DFT results

- In3GaSe2S2 (R3m), +2% biaxial strain in the (0001) plane, other dimensions held: HSE06+D3(BJ) calculated smallest direct gap 1.155 eV, elastic strain energy 7.161 meV/atom, average in-plane stress (tensile positive) 2.140 GPa
- Na4AuIBrCl (P2/m): DFT (LDA) calculated smallest direct gap 2.334 eV
- tetragonal Si4Sn (I-4m2), +1% biaxial strain in the (001) plane: hybrid DFT (HSE06) calculated smallest direct gap 0.806 eV
- HfSi2C3 (Imm2), (100) surface, 8.0 Å film: hybrid DFT (HSE06) calculated smallest direct gap 1.611 eV